{"formula": "Gd2ZnS4", "sg": "No. 4", "xc": "PBE", "volume of the conventional unit cell [Å³]": 308.8, "number of formula units Z": 2, "volume per atom [Å³]": 22.06}
{"formula": "CrAl2S4", "sg": "No. 2", "xc": "PBEsol", "volume of the conventional unit cell (Z = 1) [Å³]": 118.6}
{"formula": "K2TlInCl8", "sg": "No. 82", "xc": "LDA", "volume of the conventional unit cell [Å³]": 653.1, "number of atoms in the cell": 24}
{"formula": "Sr2GaNbO6", "sg": "No. 87", "xc": "r2SCAN", "volume of the conventional unit cell (20 atoms) [Å³]": 245.2, "volume per atom [Å³]": 12.26}
{"formula": "RuSi2", "sg": "No. 140", "xc": "r2SCAN", "volume of the conventional unit cell [Å³]": 168.2, "number of atoms in the cell": 12, "volume per atom [Å³]": 14.01}
{"formula": "Na2SiAs2", "sg": "No. 72", "xc": "r2SCAN", "volume of the conventional unit cell [Å³]": 477.4, "number of atoms in the cell": 20, "volume per atom [Å³]": 23.87}
{"formula": "15R-SiC", "sg": "R3m", "xc": "MACE-MPA-0 (machine-learned potential)", "volume of the conventional unit cell (hexagonal axes, Z = 15) [Å³]": 317.1}
{"formula": "Y6Mg5Ga", "sg": "Cmmm", "xc": "r2SCAN", "volume of the conventional unit cell (24 atoms) [Å³]": 640.3}
{"formula": "Mn4Al3B2", "sg": "P4/mmm", "xc": "PBE", "volume of the conventional unit cell [Å³]": 192.2, "number of atoms in the cell": 18}
{"formula": "ScInS2", "sg": "R-3m", "xc": "B1WC", "volume of the conventional unit cell (hexagonal axes, 12 atoms) [Å³]": 260.8}
{"formula": "Rb2O", "sg": "P-62m", "xc": "r2SCAN", "volume of the conventional unit cell [Å³]": 211.2, "number of formula units Z": 3}
{"formula": "TiMo7", "sg": "P4/mmm", "xc": "HSE06", "volume of the conventional unit cell [Å³]": 123.1, "number of atoms in the cell": 8, "volume per atom [Å³]": 15.38}
{"formula": "La2NiTcO6", "sg": "No. 194", "xc": "r²SCAN+rVV10", "volume of the conventional unit cell (Z = 2) [Å³]": 254.2}
{"formula": "Ta4MoS8", "sg": "No. 194", "xc": "r2SCAN", "volume of the conventional unit cell (Z = 2) [Å³]": 474.2}
{"formula": "BaVRuO6", "sg": "No. 149", "xc": "CHGNet 0.3.0 (machine-learned potential)", "remark": "not the ground state", "volume of the conventional unit cell [Å³]": 133.7, "number of formula units Z": 1}
{"formula": "LaPdIrO6", "sg": "No. 163", "xc": "r2SCAN", "volume of the conventional unit cell (Z = 2) [Å³]": 243.5}
{"formula": "LiMnO2", "sg": "Cm", "xc": "r²SCAN+U+rVV10", "volume of the conventional unit cell [Å³]": 224.2, "number of formula units Z": 6}
{"formula": "LaAlIn2O6", "sg": "No. 148", "xc": "SevenNet-l3i5 (machine-learned potential)", "volume of the conventional unit cell (hexagonal axes) [Å³]": 427.7, "number of formula units Z": 3}
{"formula": "ScGeSbTe4", "sg": "R3m", "xc": "rVV10", "volume of the conventional unit cell (hexagonal axes) [Å³]": 659.8, "number of atoms in the cell": 21}
{"formula": "NaLiMgCl4", "sg": "No. 74", "xc": "HSE06", "volume of the conventional unit cell [Å³]": 644.8, "number of atoms in the cell": 28, "volume per atom [Å³]": 23.03}
{"formula": "Hf4Be2GeSiTe2", "sg": "Imm2", "xc": "r²SCAN+rVV10", "volume of the conventional unit cell (20 atoms) [Å³]": 379.6}
{"formula": "ordered InAs0.75P0.25", "sg": "No. 8", "xc": "HSE06", "volume of the conventional unit cell [Å³]": 444.2, "number of atoms in the cell": 16}
{"formula": "Al3O3(PO4)", "sg": "No. 160", "xc": "r2SCAN", "volume of the conventional unit cell (hexagonal axes) [Å³]": 334.3, "number of formula units Z": 3}
{"formula": "PdRh2", "sg": "No. 139", "xc": "HSE06", "volume of the conventional unit cell (6 atoms) [Å³]": 83.93}